| crystal | symmetry | theory | mass density [g/cm^3] | formation energy ΔEcp relative to the most competing phases [meV per atom] | E_coh per atom [eV per atom] |
|---|---|---|---|---|---|
| TlCr3S5 | C2/m | DFT-r2SCAN | 5.00 | -12 | 4.01 |